Calculated properties

Compound	observed	Theory	Remark	Result
Fm-3m Al(110) on P3121 BaZnO2(01-12)	-	r2SCAN+rVV10 with HSE06 band edges	this method failed a lab check: a barrier's change between two metals on one substrate	E_c − E_F at the interface 1.71 eV; E_F − E_v at the interface 2.27 eV
SrSn2As2(0001) (R-3m)/CuPN2(110) (I-42d)	-	r2SCAN+rVV10 with HSE06 band edges	this method failed a lab check: a barrier's change between two metals on one substrate	E_c − E_F at the interface 1.99 eV; E_F − E_v at the interface 1.29 eV
monolayer PdSe2 in contact with RuAl(110)	-	r2SCAN+rVV10 with HSE06 band edges	the sheet didn't stay whole; this method failed a lab check: a barrier's change between two contacts, against spectra	E_c − E_F at the interface 0.879 eV; E_F − E_v at the interface 1.366 eV
P63/mmc Hf2S(0001) on Fm-3m CaS(100)	-	r2SCAN+rVV10 with HSE06 band edges	this method failed a lab check: a barrier's change between two metals on one substrate	E_c − E_F at the interface 0.145 eV; E_F − E_v at the interface 3.25 eV
AuSn(10-11) (P63/mmc)/SrS(100) (Fm-3m)	-	r2SCAN+rVV10 with HSE06 band edges	this method failed a lab check: a barrier's change between two metals on one substrate	E_c − E_F at the interface 1.51 eV; E_F − E_v at the interface 1.90 eV
Nb5Si3 on Si(111), with segregated P	-	r2SCAN with HSE06 band edges	this method failed its lab check	E_c − E_F at the interface 0.32 eV; E_F − E_v at the interface 0.80 eV
Au(111) (Fm-3m)/RbLuSe2(10-14) (R-3m)	-	r2SCAN+rVV10 with HSE06 band edges	this method failed a lab check: a barrier's change between two metals on one substrate	E_c − E_F at the interface 1.52 eV; E_F − E_v at the interface 1.14 eV
NiSi2/Si(110) Schottky contact, with segregated Te	-	r2SCAN with HSE06 band edges	this method failed its lab check	E_c − E_F at the interface 0.27 eV; E_F − E_v at the interface 0.85 eV
a-Al0.8Er0.2O1.5/SiGe3	-	r2SCAN with hybrid band edges	a learned potential made the glass; this method failed its lab check; 4f levels left out	conduction band offset (CBO, Al0.8Er0.2O1.5 minus SiGe3) 2.297 eV; valence band offset (VBO, barrier for holes from SiGe3 into Al0.8Er0.2O1.5) 3.719 eV
Nb(100) (Im-3m)/ScAlN2(010) (Pmc21) [wurtzite (10-10)]	-	r2SCAN+rVV10 with HSE06 band edges	this method failed a lab check: a barrier's change between two metals on one substrate	E_c − E_F at the interface 1.65 eV; E_F − E_v at the interface 2.56 eV
Pm-3m Ti3AlC(100) on P42/nmc Zn3P2(001)	-	r2SCAN+rVV10 with HSE06 band edges	this method failed a lab check: a barrier's change between two metals on one substrate	E_c − E_F at the interface 0.177 eV; E_F − E_v at the interface 0.994 eV
MoN(10-10) (P63mc)/Ba2ZnO3(001) (C2/c)	-	r2SCAN+rVV10 with HSE06 band edges	this method failed a lab check: a barrier's change between two metals on one substrate	E_c − E_F at the interface 1.25 eV; E_F − E_v at the interface 3.22 eV
Ti/InP(110) Schottky contact	Ti on InP: Schottky barrier for electrons 0.42 eV ((100) face, 300 K, n-type, chemically etched surface, Au/Ti contact, I-V), Schottky barrier for holes 0.74 eV (p-type)	r2SCAN with HSE06 band edges	this method failed a lab check: a barrier's change between two contacts on one III–V crystal; this method failed a lab check: a barrier's change between two nitrides or other such compounds on Si or Ge	E_c − E_F at the interface 0.23 eV; E_F − E_v at the interface 1.10 eV
monolayer SnS2 on TiSe2	-	r2SCAN+rVV10 with HSE06 band edges	this method failed a lab check: a barrier's change between two contacts, against spectra	E_c − E_F at the interface 0.519 eV; E_F − E_v at the interface 1.94 eV
Fd-3m PrMg2(110) on I-42d AgGaS2(101)	-	r2SCAN+rVV10 with HSE06 band edges	this method failed a lab check: a barrier's change between two metals on one substrate; 4f levels left out	E_c − E_F at the interface 0.34 eV; E_F − E_v at the interface 1.94 eV
MoO2(100) (P42/mnm)/SrSb2O6(10-11) (P-31m)	-	r2SCAN+rVV10 with HSE06 band edges	this method failed a lab check: a barrier's change between two metals on one substrate	E_c − E_F at the interface 1.37 eV; E_F − E_v at the interface 3.49 eV